At the r²SCAN+D3(BJ) level, Sn₂SeS₃ [P3̄m1, No. 164] shows a cell volume of 286.5 Å³ and a number of formula units Z of 2.
At the PBEsol level, Mn2CrSn [F-43m] (remark: doubtful) shows a cell volume of 218.7 Å³ and a number of atoms in the cell of 16.
At the r²SCAN level, Zr₂Nb₃C₂N₃ [R3m, No. 160] shows a cell volume (hexagonal axes, 30 atoms) of 345.9 Å³.
At the r²SCAN level, VPd₆Cu₂ [C2/m, No. 12] shows a cell volume (18 atoms) of 253.3 Å³ and a volume per atom of 14.07 Å³.